LuO(OH) [Pnma] / PBEsol / unit cell volume: 162.7 Å³ / number of formula units Z: 4
KOH [P2₁/c] / revPBE+D3 / cell volume V: 167.0 Å³ / number of atoms in the cell: 12
Ga₂Te₃ [R3̄m] / LDA / volume of the unit cell (hexagonal axes): 384.3 Å³ / number of formula units Z: 3 / volume per atom: 25.62 Å³
TlBa₂O₃Br [P6̄m2] / r²SCAN / unit cell volume: 167.0 Å³ / number of atoms in the cell: 7 / volume per atom: 23.85 Å³
NiSe [P42/mmc] / LDA / unit-cell volume: 70.72 Å³ / number of formula units Z: 2 / volume per atom: 17.68 Å³
YSc₂InAs₄ [I4/mmm] / PBE / cell volume: 366.3 Å³ / number of atoms in the cell: 16
SrCr₂O₄ [Pmmn] / r2SCAN+U / unit-cell volume (28 atoms): 351.4 Å³
Mg₃WN₄ [C2/m] / r²SCAN / unit cell volume: 386.0 Å³ / number of formula units Z: 4 / volume per atom: 12.06 Å³
CGe12Si3 [P3m1] / PBEsol / cell volume V (Z = 1): 333.6 Å³
C14 SrMg2 [P63/mmc] / PBEsol / cell volume: 365.3 Å³ / number of atoms in the cell: 12
AsP [P3̄m1] / vdW-DF-C09 (remark: doubtful: it relaxed to a cell whose proportions differ from the given one's by over 8%) / cell volume (4 atoms): 85.80 Å³
WTiSn2Se8 [C2/m] / PET-OMat-S (machine-learned potential) / unit cell volume (24 atoms): 637.8 Å³